Calculated properties

At the r2SCAN level, the AgZn/3C-SiC(110) interface shows an interface energy of 2.05 J/m².
According to r2SCAN, the Ni2P/GaN(000-1) interface has an interface energy of 1.06 J/m².
According to r2SCAN, the TaPt3/InAs(001) interface has an interface energy of 1.15 J/m².
At the r2SCAN level, the ScNi2/F-terminated diamond(001) interface shows an interface energy of -2.24 J/m².
At the r2SCAN level, the Ti/4H-SiC(0001) interface shows an interface energy of -2.19 J/m².
According to r2SCAN, the TiCu/Si(110) interface has an interface energy of -0.17 J/m².
At the r2SCAN level, the RhGe/InGaAs2(110) interface shows an interface energy of 0.86 J/m².
According to r2SCAN, the Er2Pt/diamond(111) interface has an interface energy of 2.67 J/m².
At the r2SCAN level, the PdBi2/diamond(111) interface shows an interface energy of 4.06 J/m².
At the r2SCAN level, the Mg/GaSb(001) interface shows an interface energy of 0.134 J/m².
According to r2SCAN, the Ta2Ni/GaN(000-1) interface has an interface energy of 1.08 J/m².
At the r2SCAN level, Pd2Si on InAlP2(110) shows an interface energy of 0.996 J/m².
At the r2SCAN level, ScIr on O-terminated diamond(001) shows an interface energy of -5.49 J/m².
According to r2SCAN, Zr2Si on Si(001), with segregated Y has an interface energy of 0.33 J/m².
According to r2SCAN, the Hf2Ni/3C-SiC(001) interface has an interface energy of 1.21 J/m².
According to r2SCAN, Er3Si5 on Si(001), with segregated Be has an interface energy of 0.81 J/m².